Calculated properties

With r²SCAN, we obtain for O7P2Ti (No. 15) an electron density of states mass of 5.0 m_e, an effective density of conduction states at 300 K of 2.8e+20 per cm³, a distance to the next conduction band of 0.03 eV, a hole mass of 5.8 m_e, a hole density of states mass of 7.6 m_e and an effective density of valence states at 300 K of 5.3e+20 per cm³. Calculations on Na2W2O7 (Cmc21) with r²SCAN yield an electron density of states mass of 2.1 m_e, an effective density of conduction states at 300 K of 7.9e+19 per cm³, a distance to the next conduction band of 0.03 eV, a hole mass of 3.3 m_e, a hole density of states mass of 8.9 m_e and an effective density of valence states at 300 K of 6.7e+20 per cm³.